Simulation summary

- SrCa3Zn2 (P4mm): HSE06 hybrid DFT volume of the unit cell 197.6 Å³, number of formula units Z 1
- Al₅TaTi₂ (Pmm2, No. 25): MS-B86bl cell volume 128.9 Å³, number of formula units Z 1
- Ga₄SSe₃ (P3m1, No. 156): SevenNet-l3i5+D3(BJ) (machine-learned potential) cell volume V (8 atoms) 190.6 Å³
- HfTi3N4 (Pm-3m): vdW-DF-C09 unit-cell volume 80.02 Å³, number of formula units Z 1, volume per atom 10.00 Å³
- La₄P₂Te₃ (P-6m2, No. 187): MACE-MPA-0 (machine-learned potential) cell volume (Z = 1) 317.8 Å³
- zinc oxide (P4₂/mnm, No. 136): PET-MAD-S 1.6+D3(BJ) (machine-learned potential) cell volume (8 atoms) 97.44 Å³
- C₂₀H₂₂F₄I₂N₄O₂ (P-1, No. 2): r²SCAN+rVV10 volume of the conventional unit cell 542.7 Å³, number of atoms in the cell 54
- hafnium carbide (P6₃/mmc, No. 194): r2SCAN meta-GGA conventional cell volume 52.84 Å³, number of atoms in the cell 4
- F₄NiSr (I4/mcm, No. 140): r²SCAN+U unit-cell volume 337.4 Å³, number of atoms in the cell 24
- CaNiO₄Pt (Imma, No. 74): r²SCAN+U cell volume V (Z = 4) 348.6 Å³, volume per atom 12.45 Å³
- Mg₃S₆W (Fm-3m, No. 225): PET-MAD-S 1.6 (machine-learned potential) conventional cell volume (Z = 4) 856.4 Å³
- Sr2Au (Cmce): AM05 (remark: doubtful: it relaxed to a cell whose proportions differ from the given one's by over 8%) volume of the unit cell 463.3 Å³, number of atoms in the cell 12, volume per atom 38.61 Å³
- C₄Si₃Sn (P3m1, No. 156): PET-OMat-S (machine-learned potential) unit cell volume 95.21 Å³, number of atoms in the cell 8
- Ta₂TiW₃ (Cmm2, No. 35): optPBE-vdW unit-cell volume 203.7 Å³, number of atoms in the cell 12
- PbFCl-type lanthanum fluorosulfide: DFT (PBEsol) unit cell volume (Z = 2) 110.7 Å³
- Cs2MnS2 (Ibam): DFT (PBE) unit cell volume (20 atoms) 665.4 Å³
- B1 lead sulfide: r²SCAN+rVV10 conventional cell volume (Z = 4) 209.1 Å³
- CuO₄Ru (P2₁/c, No. 14): DFT (PBEsol) unit cell volume 120.1 Å³, number of formula units Z 2, volume per atom 10.00 Å³
- AlLu₃O₆ (P2₁/m, No. 11): r²SCAN+rVV10 unit-cell volume (20 atoms) 246.0 Å³
- Pd₂Si₂Zr (I4/mmm, No. 139): DFT-LDA conventional cell volume (10 atoms) 152.3 Å³
- CdGeO₇SiSn (P1, No. 1): r2SCAN meta-GGA unit-cell volume (11 atoms) 137.4 Å³
- gallium phosphide (Cmc2₁, No. 36): r2SCAN meta-GGA unit-cell volume 161.9 Å³, number of atoms in the cell 8
- Al₃Cu₂NiY₂Zr (Amm2, No. 38): vdW-DF3-opt2 cell volume (Z = 2) 317.9 Å³
- CoGa₃Sc₃ (C2/m, No. 12): r2SCAN meta-GGA conventional cell volume 511.3 Å³, number of formula units Z 4, volume per atom 18.26 Å³
- CGeN₂ (P6₃/mmc, No. 194): mBEEF unit-cell volume 109.7 Å³, number of formula units Z 2
- GaLi₃ (Fm-3m, No. 225): DFT (PBEsol) conventional cell volume (16 atoms) 249.0 Å³
- BaCu2SiTe4 (I222): r²SCAN+rVV10 volume of the conventional unit cell 489.0 Å³, number of atoms in the cell 16
- Ge₂LiN₃ (Cmc2₁, No. 36): r2SCAN meta-GGA conventional cell volume 265.5 Å³, number of formula units Z 4, volume per atom 11.06 Å³
- rhombohedral potassium niobate (R3m, No. 160): BLYP cell volume (hexagonal axes, Z = 3) 207.7 Å³, volume per atom 13.85 Å³
- C₅Ge₂Si₆Ta (R3m, No. 160): rev-vdW-DF2 unit cell volume (hexagonal axes) 568.2 Å³, number of atoms in the cell 42
- Al₃As₂In₃P₄ (Cm, No. 8): DFT (PBEsol) volume of the unit cell 566.5 Å³, number of atoms in the cell 24
- B₄NbTa₂ (P1, No. 1): PET-MAD-S 1.6 (machine-learned potential) volume of the conventional unit cell (14 atoms) 145.1 Å³